DFT results

- Ag$_2$ZnSnTe$_3$S (#8), conduction-band electrons: HSE06 + spin-orbit coupling peak relaxation-time-normalized power factor at 300 K with S at least 100 μV K⁻¹ in absolute value 1.6 ×10¹⁰ W/(m K² s), peak relaxation-time-normalized power factor at 600 K with S at least 100 μV K⁻¹ in absolute value 11 ×10¹⁰ W/(m K² s)
- HfTi$_3$Fe$_4$ (#123): r²SCAN mean net atomic charge of Hf from Bader analysis 1.29 e, mean net atomic charge of Ti from Bader analysis 1.32 e, mean net atomic charge of Fe from Bader analysis -1.31 e
- Ti$_{12}$InSn$_3$ (#47), neutral v$_{Ti}$ defect (site 1 of 5), 32-atom supercell, referenced to the pure elements: LDA (remark: doubtful: it includes the strain energy of another functional's geometry) energy of formation 2.09 eV
- Ag$_2$CuSbSe$_4$ (#42): r²SCAN density of electronic states g(E) within roughly 0.4 eV on either side of the Fermi level 0.358 states/eV per atom
- MgSeO$_3$ (#62), excess electron self-trapped as a small polaron: r²SCAN stabilisation energy of the self-trapped state 1.50 eV, level position below the CBM 3.81 eV, distortion energy E$_{dist}$ 2.31 eV, hopping activation energy E$_a$ 1.02 eV
- LiAcVN$_3$ (#63): r²SCAN shifted to the HSE06 gap index of refraction for a-polarized light (589 nm) 3.48, refractive index along the b axis at 589 nm 3.08, RI at 589 nm (along c) 3.65
- Ag$_5$AuF$_6$ (#12): r²SCAN + spin-orbit coupling (remark: The undoped crystal's own electrons and holes change the coefficient by 10 μV/K or more up to 10¹⁸ per cm³ at 600 K and up to 10²⁰ at 900 K, and the second set's often at heavier doping and lower temperature too. Those values, of which some even have their sign reversed, hang on the gap, and on giving electrons and holes the same relaxation time. r2SCAN usually makes a gap too narrow. HSE06 gives these bands a gap of 1.76 eV) intrinsic conductivity per unit relaxation time (σ/τ) at T = 600 K 0.012 ×10¹⁸ per Ω m s, intrinsic conductivity per unit relaxation time (σ/τ) at T = 900 K 0.20 ×10¹⁸ per Ω m s
- Ca$_5$MgGa$_6$ (#71): r²SCAN V$_{zz}$ at the Mg nucleus -0.97 ×10²¹ V/m², EFG asymmetry (Mg) 0.70, magnitude of C$_Q$(Mg) 4.67 MHz, max. NQR freq. (Mg) 1.30 MHz
- Ir$_3$P$_2$ (#115): r²SCAN cell volume per atom 14.4 Å3/atom
- K$_6$H$_2$Cl$_3$F (#12): r²SCAN+rVV10 computed E$_g$ 4.57 eV
- Cs$_2$Mg$_2$S$_3$ (#12): r²SCAN+rVV10 ΔE(VB1–VB2) 0.35 eV
- HfMoPt4Si6 (Pm), neutral Si vacancy (next to 2 Hf, 4 Pt and 2 Si), 24-atom cell, from the pure elements: PBEsol energy of formation 2.46 eV
- Cu$_2$AlGaO$_4$ (#13), (2+2) SL: HSE06 ρ 5.705 g/cm3, avg. NN distance r$_{NN}$ 1.880 angstrom, a-axis lattice constant 5.923 angstrom, b-axis length 5.844 angstrom, lattice parameter c 5.049 angstrom, angle between the a and c axes of the conventional cell 106.5 °
- Rb$_3$ClBr$_2$ (#164): HSE06 formation enthalpy -1.97 eV per atom
- La$_2$CuAl$_2$ (#12): r²SCAN 450 nm reflectance 60 %, 550 nm reflectance 60 %, 633 nm reflectance 59 %, 650 nm reflectance 60 %
- Ag$_2$Au$_5$Al$_2$ (#12): r²SCAN mean interband ε″ (800–2500 nm) 47
- half-Heusler TiPtGe (F-43m), N on Ge's site, in the growth that favours it most: r²SCAN with HSE06 band edges defect formation energy with E$_F$ halfway between the VBM and CBM 5.55 eV
- Fm-3m Ir(100) on P63/mmc YCuO2(11-22): r²SCAN+rVV10 shortest film–substrate distance 2.04 angstrom, interface dipole potential 2.26 eV
- Ir$_2$FeGa (#139): r²SCAN μ_Ir 0.60 Bohr magnetons, μ_Fe 3.41 Bohr magnetons
- MnRh$_4$Zn$_2$Sn (#123): r²SCAN DOS(E$_F$) 0.44 per eV per atom
- Zn$_3$MoO$_6$ (#146), biaxial ε$_∥$ = -1%, (0001) plane: r²SCAN lowest ω$_{opt}$(Γ) (< 0 if imaginary) 65.64 cm^-1, mean high-frequency relative permittivity 5.632, orientationally averaged refractive index in the long-wavelength limit 2.373, linear birefringence (e-ray index minus o-ray index) -0.078
- KFe(CO$_3$)$_2$ (#148): HSE06 magnitude of the largest Fe magnetic moment within atomic spheres 4.10 Bohr magnetons
- V2W3Si3C (P63/mcm): r²SCAN maximum local magnetic moment 0.95 Bohr magnetons, magnetization 0.00 T, modulus of the electron spin polarization P(E$_F$) 0.00 %, magnetic energy difference ΔE = E$_{other}$ − E$_{FM}$ (lowest-energy other order) -24 meV per magnetic atom
- Nb$_5$VRu$_2$ (#139): r²SCAN V$_{zz}$ at the V nucleus -2.50 ×10²¹ V/m², EFG asymmetry (V) 0.00, magnitude of C$_Q$(V) 3.14 MHz, max. NQR freq. (V) 0.673 MHz, V$_{zz}$ at the Ru nucleus 7.45 ×10²¹ V/m², EFG asymmetry (Ru) 0.39
- Ac2O2(SO4) (C2/c): r²SCAN formation enthalpy -2.95 eV per atom
- C$_4$H$_{16}$N$_{10}$O$_6$S (#2): r²SCAN+rVV10 hull distance 86 meV/atom, energy of cohesion 4.23 eV per atom, ρ 1.73 g/cm3
- BaAg(SO$_4$)$_2$ (#2): r²SCAN shifted to the HSE06 gap long-wavelength refractive index 1.88, electronic part of the relative permittivity (ε$_{el}$) 3.54, real part of the complex refractive index at 589 nm 2.30, long-wavelength birefringence 0.317, birefringence at 589 nm 1.029, optical absorption edge at 1 μm⁻¹ (direct transitions only) 2.16 eV
- sodium manganese aluminum sulfide Na2MnAlS4 (I-4): r²SCAN V$_{zz}$ at the Mn nucleus 2.67 ×10²¹ V/m², EFG asymmetry (Mn) 0.04, magnitude of C$_Q$(Mn) 21.3 MHz, max. NQR freq. (Mn) 6.38 MHz, V$_{zz}$ at the Al nucleus 1.11 ×10²¹ V/m², EFG asymmetry (Al) 0.01
- Ba$_2$YGaTe$_5$ (#36): HSE06 + spin-orbit coupling intrinsic S$_{aa}$(600 K) -582 μV K⁻¹, intrinsic S$_{aa}$(900 K) -428 μV K⁻¹, undoped b-axis Seebeck coefficient at 600 K 640 μV K⁻¹, undoped b-axis Seebeck coefficient at 900 K 538 μV K⁻¹, undoped c-axis Seebeck coefficient at 600 K -365 μV K⁻¹, undoped c-axis Seebeck coefficient at 900 K -238 μV K⁻¹
- Cu$_2$SeBr (#122): HSE06 formation enthalpy -0.28 eV per atom
- trigonal HfSe$_2$(0001)/hexagonal perovskite Ba$_5$Ta$_4$O$_{15}$(0001): r²SCAN+rVV10 work of separation W$_{sep}$ 0.307 J/m², shortest film–substrate distance 3.29 angstrom, interface dipole potential 0.336 eV
- PaGeTe (#129): r²SCAN+D4 net magnetic moment μ 0.00 Bohr magnetons per atom